At the r2SCAN+U level, MgV3(P2O7)2 in P21/c, monoclinic shows a unit cell volume (Z = 2) of 481.4 Å³.
According to PBE+D3(BJ), β-indium(II) selenide has a unit cell volume (8 atoms) of 236.3 Å³.
According to SevenNet-l3i5 (machine-learned potential), gallium(III) phosphide in P-6m2, hexagonal has a unit cell volume of 34.55 Å³ and a number of atoms in the cell of 2.
At the r²SCAN level, LaAgTiO4 in P4/nmm shows a unit cell volume of 186.9 Å³, a number of formula units Z of 2 and a volume per atom of 13.35 Å³.
At the r2SCAN+rVV10 level, Sn4Si3Ge3 in Cm, monoclinic shows a unit cell volume of 520.8 Å³ and a number of formula units Z of 2.
At the HSE06 level, LiTiIrSi in F-43m, cubic shows a unit cell volume of 208.6 Å³, a number of formula units Z of 4 and a volume per atom of 13.04 Å³.
According to MACE-MPA-0 (machine-learned potential), Ni6Co5Al in Immm, orthorhombic has a unit cell volume of 266.5 Å³ and a number of formula units Z of 2.
According to PBEsol, LiBiZr2Se6 in Pmm2 has a unit cell volume (Z = 1) of 283.9 Å³.